Calculated properties

[r²SCAN] Al4Si2Sr3 (C2/m): absorption of a small sphere in water (400 to 700 nm) = 12 μm²/μm³, absorption of a small sphere in water (700 to 1350 nm) = 6.3 μm²/μm³
[r²SCAN] AgYZn11 (C2/m): absorption of a small sphere in water (400 to 700 nm) = 11 μm²/μm³, absorption of a small sphere in water (700 to 1350 nm) = 3.7 μm²/μm³